## monolayer BiOI on HfSiS
r²SCAN+rVV10 with HSE06 band edges results
remark: this method failed a lab check: a barrier's change between two contacts, against spectra
hole Schottky barrier: 2.065 eV

## cubic Cs2TlGdF6 [Fm-3m]
r²SCAN shifted to the HSE06 gap results
direct absorption onset at α = 10 μm⁻¹: 6.45 eV
α_direct at λ = 589 nm: 0.00 per μm
ideal solar cell efficiency for a 0.5 μm thick absorber with direct absorption only: 0.0 %

## orthorhombic antimony triselenide, O_{Se} center, 4c site (0.21, 0.25, 0.31), most favorable growth conditions for this defect
r²SCAN+rVV10 with HSE06 band edges results
remark: further charges may be stable
defect formation energy E^f for a mid-gap Fermi level: 0.71 eV

## rhombohedral Tl2SrCaBr6 [R3]
r²SCAN+rVV10 results
in-plane (ab) electron effective mass: 1.9 m₀
electron mass parallel to the c-axis: 0.78 m₀

## tetragonal AuInSe2 [I-42m]
r²SCAN+rVV10 results
√⟨u_c²⟩ of Au at 298 K: 0.150 Å
root-mean-square displacement of gold perpendicular to the c axis at 298 K: 0.152 Å
√⟨u_c²⟩ of In at 298 K: 0.184 Å
root-mean-square displacement of indium perpendicular to the c axis at 298 K: 0.142 Å
√⟨u_c²⟩ of Se at 298 K: 0.166 Å
root-mean-square displacement of selenium perpendicular to the c axis at 298 K: 0.141 Å

## Co (0001)/ML PbI2 contact
r²SCAN+rVV10 results
remark: the sheet didn't stay whole
energy per unit area to separate the interface into unrelaxed slabs: 1.12 J m⁻²
vertical distance between the monolayer and the surface: 2.51 Å
contact work function: 4.92 eV
vacuum level shift on adding the 2D layer: -0.397 eV

## tetragonal La2Ag4Ga3Sn [P-4m2]
r²SCAN results
interband contribution to ε2 at 3 eV: 10
interband contribution to ε2 at 5 eV: 6.7

## P6_3/mmc BaAgP (10-10) covered by Cmce Ba2PdF6 (100)
r²SCAN+rVV10 results
ideal work of separation (W_sep): 1.25 J m⁻²
shortest nearest-neighbour distance across the interface: 2.57 Å

## Pnma Co2Si(001) on I23 Bi12SiO20(110)
r²SCAN+rVV10 with HSE06 band edges results
remark: this method failed a lab check: a barrier's change between two metals on one substrate
hole Schottky barrier: 2.12 eV

## Fr2AmCl6 [I4/mmm]
r²SCAN+rVV10 results
μ_0M_s: 0.20 T

## Sc5MgAl6 [Immm]
r²SCAN results
Mg-site Vzz: -0.41 ×10²¹ V/m²
η of the EFG at Mg: 0.53
Mg quadrupolar coupling magnitude: 1.96 MHz
frequency of the uppermost Mg NQR line: 0.561 MHz

## GdCl3 [Cmcm]
r²SCAN results
bulk modulus: 22 GPa

## tetragonal HfZn2Sn [P4/mmm]
r²SCAN results
plasma frequency: 5.9 eV
rms Fermi velocity: 0.89 ×10⁶ m/s
logarithmic average phonon frequency ω_log: 13 meV
λ-weighted rms phonon frequency √⟨ω²⟩: 15 meV
EPC constant λ × second moment of the phonon energy ⟨ω²⟩: 75 meV²
λ-weighted median phonon energy: 14 meV

## monoclinic AgBi2Se3Cl [P2_1/m]
HSE06+SOC results
Seebeck coefficient α at 600 K without doping: -1 μV K⁻¹
Seebeck coefficient α at 900 K without doping: 48 μV K⁻¹

## orthorhombic Ba2MgSbAs [Cmc2_1]
r²SCAN+rVV10 and r²SCAN results
remark: signs depend on the cell's orientation
piezoelectric constant e15: -0.10 C/m2
piezoelectric constant e24: -0.32 C/m2
piezoelectric constant e31: -0.03 C/m2
piezoelectric constant e32: -0.48 C/m2
piezoelectric constant e33: 0.73 C/m2

## YIr12B6 [R-3m]
r²SCAN results
average Bader volume of Y: 15.8 Å³
average Bader volume of Ir: 15.8 Å³
average Bader volume of B: 6.5 Å³

## monoclinic Na2Pb3US6 [C2/m]
HSE results
calculated bandgap energy: 2.37 eV

## LaAg3Al2 [P6/mmm], (10-10) surface, ending in Al over 2 Ag and, on the other side, ending in LaAg over Al
r²SCAN results
mean surface energy γ: 1.19 J m⁻²
tensile surface stress averaged over both faces and all in-plane directions: 0.8 N/m

## BiGaO3 [Pcca]
r²SCAN+rVV10 results
volume: 13.7 Å³/atom

## rhombohedral CoGeTe3 [R-3]
r²SCAN+rVV10 shifted to the HSE06 gap results
long-wavelength refractive index: 3.99
electronic contribution to the dielectric constant: 15.9
refractive index at 589 nm: 4.66
optical birefringence (λ → ∞): 0.808
Δn at 589 nm: 1.333
direct absorption onset at α = 1 μm⁻¹: 1.27 eV

## tetragonal CuIn5Te8 [P-42m], 600 K
r²SCAN+rVV10 results
lattice thermal conductivity κL in the a direction: 1.1 W/mK
lattice thermal conductivity along the b axis: 1.1 W/mK
LTC along the c-axis: 0.99 W/mK

## Ge3TeSe2 [P3m1], N on Te's site
r²SCAN+rVV10 with HSE06 band edges results
charge-state transition level (1-/0) referenced to the VBM: 0.00 eV
charge-state transition level (1-/0) under the CBM: 0.69 eV

## NbW5Mo [Fmm2]
HSE03 results
density of states within about 0.2 eV of the Fermi energy: 0.347 states/eV per atom

## orthorhombic V6ZnAl5 [Immm]
r²SCAN results
density of states at the Fermi level: 0.26 per eV per atom